Calculated properties

Crystal	Space group	Case	Theory	Remark	Calculated smallest direct gap [eV]
AuBa₂As	Fm-3m	-	evGW0@r2SCAN	-	1.279
Ta2SnO6	C2/m	-	DD-RSH-CAM	-	4.171
1T-platinum disulphide	-	3 GPa	HSE06+D3(BJ)	doubtful: the gap is so narrow that the bands may be crossed or inverted	1.163
Al₃Bi₂P₃S₃	Pmm2	-	LAK	-	0.535